Compound  Symmetry  Theory  Energy of mixing from HgGa2Se2Te2 and HgAl2Se2Te2 in the C2 structure [meV/atom]
HgAlGaSe2Te2  C2  PET-OMAD-S (machine-learned potential)  3.157